rev-vdW-DF2 run on TiCrTe4 in C2/m finished: ΔEf = -0.42 eV atom⁻¹
r2SCAN run on CeIr3B2 in P6/mmm finished: ΔEf = -0.75 eV atom⁻¹
LDA run on TiS2 in P-3m1 (remark: doubtful: it includes the strain energy of another functional's geometry) finished: ΔEf = -1.48 eV atom⁻¹; vs experimental value: formation enthalpy = -407.1 kJ/mol (A (low-temperature solid), 298 K)
PET-MAD-S 1.6 (machine-learned potential) run on zinc-blende BP in F-43m finished: ΔEf = -0.50 eV atom⁻¹; vs experimental value: formation enthalpy = -115.5 kJ/mol (cubic, 298 K)
r2SCAN run on Ca3Rh4Ge4 in I-43m finished: ΔEf = -0.83 eV atom⁻¹
r2SCAN run on LaIr2P2 in P4/nmm finished: ΔEf = -1.14 eV atom⁻¹
r2SCANh run on LiSbP2Se6 in Pc finished: ΔEf = -0.38 eV atom⁻¹
r2SCAN run on Mn3Co6Sn2As in I4/mmm finished: ΔEf = -0.16 eV atom⁻¹
r2SCAN+rVV10 run on YbB2S4 in I422 finished: ΔEf = -1.05 eV atom⁻¹
r2SCAN run on WC-type ZrS in P-6m2, no spin finished: ΔEf = -1.86 eV atom⁻¹
PBEsol run on TaPd2 in Immm finished: ΔEf = -0.50 eV atom⁻¹
r2SCAN+U run on KPbVO4 in Cmcm, spin polarisation off finished: ΔEf = -2.14 eV atom⁻¹
r2SCAN+rVV10 run on RbCl5 in Fmm2 finished: ΔEf = -0.90 eV atom⁻¹
r2SCAN+rVV10 run on HgI4 in Cmcm finished: ΔEf = -0.12 eV atom⁻¹
r2SCAN+U+rVV10 run on CsCoWCl6 in P-6m2 finished: ΔEf = -1.33 eV atom⁻¹
r2SCAN run on LiCuCN2 in Pccm finished: ΔEf = -0.17 eV atom⁻¹
r2SCAN run on Fe3NiP4 in Pm finished: ΔEf = -0.43 eV atom⁻¹
r2SCAN+rVV10 run on Li3SbS4 in Pban finished: ΔEf = -0.82 eV atom⁻¹
r2SCAN run on SrGa in Cmcm finished: ΔEf = -0.48 eV atom⁻¹
optB86b-vdW run on KOH·4H2O in Cm finished: ΔEf = -1.11 eV atom⁻¹
r2SCAN+D4 run on AgCuI2 in P4/nmm finished: ΔEf = -0.21 eV atom⁻¹
r2SCAN run on Co3FeS8 in R-3 finished: ΔEf = -0.05 eV atom⁻¹
PBEsol run on YThSe2 in R-3m finished: ΔEf = -1.72 eV atom⁻¹
r2SCAN run on TlIn5S8 in Cm finished: ΔEf = -0.75 eV atom⁻¹